DFT results

compound & space group & functional & result \\
\hline
WZnAl2 & I-4m2 & r2SCAN+rVV10 & unit-cell volume 115.3 Å³; number of formula units Z 2 \\
Sb4As2Se3 & P-3m1 & rev-vdW-DF2 & volume of the conventional unit cell (Z = 1) 234.6 Å³ \\
HfTiTe$_4$ & C2/m, #12 & r2SCAN+D3(BJ) & volume of the unit cell 346.5 Å³; number of formula units Z 2; volume per atom 28.87 Å³ \\
SnZnO$_2$ & P4mm, #99 & PBE+D3 & volume of the unit cell 67.85 Å³; number of atoms in the cell 4 \\